Within DFT (PBEsol), LaAgPt2Zn2 (space group Cccm) is found to have a cell volume V of 433.1 Å³ and a number of formula units Z of 4.
BaLaPd2P2 (space group P-3m1) was studied in DFT (r2SCAN), where its cell volume V equals 136.7 Å³ and its number of atoms in the cell equals 6.
Within DFT (r2SCAN), cubic Hg3In (space group Pm-3m, no. 221) is found to have a cell volume V of 103.2 Å³ and a number of formula units Z of 1.
Within DFT (r2SCAN), trigonal Co4GeSi2Ti3 (space group P3m1, no. 156) is found to have a cell volume V of 131.1 Å³, a number of atoms in the cell of 10 and a volume per atom of 13.11 Å³.
Within hybrid DFT (HSE06), trigonal Cd2HgMg3Se6 (space group P3m1, no. 156) is found to have a cell volume V (12 atoms) of 333.0 Å³.
Within MACE-MPA-0 (machine-learned potential), cubic HfIr2Sc (space group Pm-3m, no. 221) is found to have a cell volume V (Z = 4) of 277.0 Å³.
Within DFT (PBE), In2AlGaO6 (space group Cm) is found to have a cell volume V of 244.7 Å³ and a number of atoms in the cell of 20.
Within DFT (r2SCAN), LaFeN2 (space group I-42d) is found to have a cell volume V of 229.1 Å³ and a number of formula units Z of 4.
Within DFT (r2SCAN), hexagonal Al6Mo3Si4 (space group P6_3/mmc, no. 194) is found to have a cell volume V of 402.2 Å³, a number of formula units Z of 2 and a volume per atom of 15.47 Å³.
ZrMo4VN6 (space group R3) was studied in DFT (PBEsol), where its cell volume V (hexagonal axes, 36 atoms) equals 355.3 Å³.
Within DFT (r2SCAN), hexagonal InPd2Pr (space group P6_3/mmc, no. 194) is found to have a cell volume V (8 atoms) of 172.6 Å³.
orthorhombic GaPtY2 (space group Amm2, no. 38) was studied in DFT (r2SCAN), where its cell volume V (Z = 2) equals 182.6 Å³.
orthorhombic C4HfTaV2 (space group Pmm2, no. 25) was studied in DFT (PBEsol), where its cell volume V (8 atoms) equals 81.64 Å³ and its volume per atom equals 10.21 Å³.
tetragonal Si3Sn (space group I-42d, no. 122) was studied in DFT (PBEsol), where its cell volume V (16 atoms) equals 370.3 Å³.
rhombohedral HfMoO7Te (space group R3, no. 146) was studied in r2SCAN+D4, where its cell volume V (hexagonal axes, Z = 3) equals 551.4 Å³ and its volume per atom equals 18.38 Å³.
Within SevenNet-0 (machine-learned potential), rhombohedral As3Hg6P (space group R-3m, no. 166) (remark: doubtful: it relaxed to a cell whose proportions differ from the given one's by over 8%) is found to have a cell volume V (hexagonal axes) of 833.2 Å³ and a number of atoms in the cell of 30.
hexagonal Mg3Pd2Y3Zn (space group P-62m, no. 189) was studied in DFT (r2SCAN), where its cell volume V equals 197.0 Å³, its number of formula units Z equals 1 and its volume per atom equals 21.89 Å³.
Within DFT (r2SCAN), cubic GaZnZr (space group F-43m, no. 216) is found to have a cell volume V of 224.0 Å³, a number of formula units Z of 4 and a volume per atom of 18.67 Å³.
Within DFT (PBEsol), B2 AlCo (space group Pm-3m, no. 221) is found to have a cell volume V of 22.67 Å³ and a number of formula units Z of 1.
Within SevenNet-l3i5 (machine-learned potential), Ba2PrSbO6 (space group Fm-3m) is found to have a cell volume V of 661.0 Å³ and a number of atoms in the cell of 40.
Within DFT (r2SCAN), orthorhombic BeRb2Te2 (space group Ibam, no. 72) is found to have a cell volume V (20 atoms) of 727.8 Å³ and a volume per atom of 36.39 Å³.
ScOF (space group F-43m) was studied in OFR2, where its cell volume V equals 127.4 Å³ and its number of atoms in the cell equals 12.
hexagonal Ce2Nb3S6Se6Ta3 (space group P-62m, no. 189) was studied in DFT (r2SCAN), where its cell volume V equals 445.2 Å³, its number of atoms in the cell equals 20 and its volume per atom equals 22.26 Å³.
Within DFT (r2SCAN), tetragonal DyO4Pa (space group I4_1/amd, no. 141) is found to have a cell volume V of 307.9 Å³ and a number of atoms in the cell of 24.
hexagonal-diamond Ge (space group P6_3/mmc, no. 194) was studied in PET-OMAD-S+D3(BJ) (machine-learned potential), where its cell volume V equals 88.61 Å³ and its number of atoms in the cell equals 4.
cubic PdPt3Sn4Ti4 (space group P-43m, no. 215) was studied in PET-MAD-S 1.6 (machine-learned potential), where its cell volume V (Z = 1) equals 236.9 Å³.
orthorhombic SiTiW (space group Pmmn, no. 59) was studied in DFT (r2SCAN), where its cell volume V equals 92.53 Å³ and its number of formula units Z equals 2.
1T'-TaTe2 (space group C2/m, no. 12) was studied in r2SCAN+D4, where its cell volume V equals 487.1 Å³ and its number of atoms in the cell equals 18.
Ga4Sb3As (space group P-43m) was studied in r2SCAN+rVV10, where its cell volume V equals 215.2 Å³ and its number of formula units Z equals 1.
Within BLYP, B2 YZn (space group Pm-3m) is found to have a cell volume V of 47.25 Å³ and a number of formula units Z of 1.
Within DFT (r2SCAN), cubic NbRuSn (space group F-43m, no. 216) is found to have a cell volume V of 237.0 Å³, a number of formula units Z of 4 and a volume per atom of 19.75 Å³.
Within DFT (r2SCAN), Mg8Zn (space group I4/mmm) is found to have a cell volume V of 384.7 Å³ and a number of formula units Z of 2.